According to r2SCAN, ZrNbAl4 (F-43m) has an energy above hull of 55 meV/atom, a cohesive energy of 4.89 eV/atom, a states at Fermi level of 0.34 per eV per atom, an unenhanced Sommerfeld coefficient of 4.74 mJ/(mol K²) and a density of 4.86 g/cm³.

According to r2SCAN, AgTi4S8 (F-43m) has an energy above hull of 22 meV/atom, a cohesive energy of 4.84 eV/atom, a states at Fermi level of 0.48 per eV per atom, an unenhanced Sommerfeld coefficient of 14.7 mJ/(mol K²) and a density of 3.55 g/cm³.